When KLiFe2Br8 (No. 147) is calculated with r2SCAN+U+rVV10, the mean Bader basin volume (K) is 25.0 Å³, the mean Bader basin volume (Li) is 3.9 Å³, the mean Bader basin volume (Fe) is 12.4 Å³ and the mean Bader basin volume (Br) is 37.9 Å³.

When La2Ti3O9 (No. 12) is calculated with r2SCAN+rVV10, the calculated band gap is 2.49 eV.

We ran r2SCAN+rVV10 on hexagonal LaCu2 (10-10) grown on rhombohedral KTbS2 (10-14) (remark: this method failed a lab check: work of separation) and found that its work of separation is 1.18 J/m².

We ran r²SCAN on a neutral Ga vacancy in Sc4Rh2PtGa (R-3m) (32-atom cell) and found that its density of states within about 0.4 eV of the Fermi level is 0.511 states/eV per atom.

When Pd7Ge2Si2 (No. 156) is calculated with r²SCAN, the formation energy is -0.41 eV/atom.

When Ba4Bi3InO12 (No. 229) is calculated with r²SCAN, the electrons per atom (filled shells, In 5s) is 0.5, the band centre from the Fermi level (filled shells, In 5s) is -6.12 eV, the electrons per atom (filled shells, In 5p) is 0.7, the band centre from the Fermi level (filled shells, In 5p) is -4.38 eV, the electrons per atom (filled shells, O 2p) is 5.1 and the band centre from the Fermi level (filled shells, O 2p) is -3.37 eV.

We ran r²SCAN on LaZn6Ga2 (P4/mmm) and found that its quadrupole coupling size (Ga) is 19.8 MHz and its highest NQR line (Ga) is 9.91 MHz.

When cubic NbC (100) grown on cubic HfB12 (100) is calculated with r2SCAN+rVV10, the work of separation is 2.96 J/m², the shortest distance across is 1.51 Å and the contact potential is -0.96 eV.

We ran r²SCAN on a neutral vacancy on the Sn sublattice (V_Sn) (site 1 of 2) in ScPd12Sn3 (No. 123) (relative to the pure elements, supercell of 32 atoms) and found that its formation energy is 3.39 eV.

We ran r2SCAN+DMFT at 600 K with a fixed double counting, paramagnetic, with an assumed rate for phonons on hexagonal Ni3Sn (double counting: fixed, bands: r2scan, kelvin: 600) (remark: with mostly assumed scattering) and found that its resistivity at 600 K by DMFT is 36 μΩ cm and its Seebeck coefficient at 600 K by DMFT is -44 μV/K.

We ran r²SCAN on the (10-10) surface of TlMo3Se3 (P63/m) (ending in Se over Tl) and found that its outer atoms move out from slab middle (Se) is -0.01 Å.

We ran r2SCAN+rVV10 on C13H12ClN3O4 (C2/c) and found that its hole mass (along c) is 1.4 m_e.